Computed values

Within r²SCAN, scandium arsenate (ScAsO4) (P4/nbm) is found to have a cell volume of 122.6 Å³, a number of atoms in the cell of 12 and a volume per atom of 10.22 Å³.